Computed values

formula; space group; method; cell volume V [Å³]; number of atoms in the cell; volume per atom [Å³]
orthorhombic Ti3Ru2PtFe3Al3; Imm2; HSE06; 313.9; 24; 13.08